Compound  Symmetry  Theory  Result
KZn2NpCl8  R-3  r2SCAN+U  magnitude of CQ(Zn) 14.5 MHz; max. NQR freq. (Zn) 4.35 MHz
LuNi2Ge2  I4/mmm  r2SCAN  magnitude of CQ(Ni) 3.11 MHz; max. NQR freq. (Ni) 1.55 MHz; Vzz at the Ge nucleus 6.56 ×10²¹ V/m²; (Vxx − Vyy)/Vzz at the Ge site 0.00; magnitude of CQ(Ge) 31.1 MHz; max. NQR freq. (Ge) 5.18 MHz
ordered Na0.5Li0.5PbBr3  R3, rhombohedral  r2SCAN+rVV10  magnitude of CQ(Li) 0.0095 MHz; max. NQR freq. (Li) 0.0048 MHz
ZnPt14Nb  P4/mmm, tetragonal  r2SCAN  magnitude of CQ(Zn) 3.29 MHz; max. NQR freq. (Zn) 0.987 MHz
La5Ru3Zn2  I213  r2SCAN  magnitude of CQ(Zn) 23.9 MHz; max. NQR freq. (Zn) 7.17 MHz
VCaTeO6  P-31c, trigonal  r2SCAN  magnitude of CQ(V) 9.58 MHz; max. NQR freq. (V) 2.01 MHz; Vzz at the Te nucleus -8.63 ×10²¹ V/m²; (Vxx − Vyy)/Vzz at the Te site 0.42; Vzz at the O nucleus 9.95 ×10²¹ V/m²; (Vxx − Vyy)/Vzz at the O site 0.57
In3Y5Sr  P63/mcm, hexagonal  r2SCAN  magnitude of CQ(In) 76.1 MHz; max. NQR freq. (In) 12.6 MHz
CuNiMn2Sb2  R3m, rhombohedral  r2SCAN  magnitude of CQ(Cu) 0.237 MHz; max. NQR freq. (Cu) 0.118 MHz